Task: estimate the r²SCAN+rVV10 result for tetragonal ZnCaSr₂N (P4/mmm, No. 123).
Answer: states at the Fermi level per eV per atom of its element (Sr 4d) 0.42, states at the Fermi level per eV per atom of its element (Ca 3d) 0.16, states at the Fermi level per eV per atom of its element (Zn 3d) 0.003 and states at the Fermi level per eV per atom of its element (N 2p) 0.087